Computed values

PBEsol gives CaMgZr$_2$N$_4$ (space group R$\bar{3}$m) a unit-cell volume (hexagonal axes) of 291.4 Å³ and a number of formula units Z of 3.

PBEsol predicts that GaIn$_3$N$_4$ (space group Pmn2$_1$) has a cell volume V of 229.4 Å³ and a number of formula units Z of 2.

r2SCAN+U predicts that Mg$_9$V$_{10}$O$_{24}$ (space group P$\bar{1}$) has a conventional cell volume (Z = 1) of 454.1 Å³.

PET-OMat-S (machine-learned potential) predicts that MnCoPt$_6$ (space group P4/mmm) has a unit-cell volume of 119.2 Å³ and a number of formula units Z of 1.